First-principles data

compound, symmetry, functional, remark, result, expt.
EuNi9Si2, I41/amd, DFT (r2SCAN), -, E_hull 0.0 meV/atom; energy of cohesion 4.82 eV per atom; D(EF) 1.08 per eV per atom; bare linear specific-heat coefficient γb 30.6 mJ/(mol K²); density 8.41 g/cm³, -
ordered Ti₃Al₀.₅In₀.₅O, #38, PBEsol+DMFT, -, electronic specific heat coefficient 8.770 mJ/(mol K²), -
UAsTe, #129, r2SCAN+rVV10, -, E_hull 9 meV/atom; energy of cohesion 4.84 eV per atom; D(EF) 0.77 per eV per atom; bare linear specific-heat coefficient γb 5.43 mJ/(mol K²); density 9.46 g/cm³; ΔEf with SOC -0.975 eV per atom, "UAsTe (UGeTe type, I4/mmm): density 9.836 g/cm³ (X-ray diffraction)"
Mg₃PdAu₂, #123, DFT (r2SCAN), -, E_hull 2 meV/atom; energy of cohesion 3.33 eV per atom; D(EF) 0.30 per eV per atom; bare linear specific-heat coefficient γb 4.20 mJ/(mol K²); density 9.39 g/cm³; ΔEf with SOC -0.652 eV per atom, -
K4CdAsP, R3m, DFT-PBEsol, -, average linear CTE at 300 K 26.48 ppm/°C; α⊥c(300 K) 34.82 ppm/°C; linear thermal expansion coefficient parallel to the c axis at 300 K 9.808 ppm/°C; macroscopic Grüneisen parameter at 300 K 1.198; Cp(300 K) 174.16 J/(mol K); entropy at 298.15 K 312.34 J/(mol K), -
YAgIn, #194, DFT (r2SCAN), -, E_hull 24 meV/atom; energy of cohesion 3.62 eV per atom; D(EF) 0.56 per eV per atom; bare linear specific-heat coefficient γb 3.93 mJ/(mol K²); density 7.34 g/cm³, -
brownmillerite Ca₂MnAlO₅, -, DFT (r2SCAN), -, E_hull 0.0 meV/atom; energy of cohesion 5.78 eV per atom; D(EF) 0.07 per eV per atom; bare linear specific-heat coefficient γb 1.53 mJ/(mol K²); density 3.75 g/cm³, -
a-SiC₀.₁₆₇N₀.₁₁₅ (ρ = 2.483 g/cm³), -, r2SCAN+rVV10, a learned potential made the glass, phonon entropy at 300 K 2.00 k_B per atom; ZPVE 75.2 meV/atom, -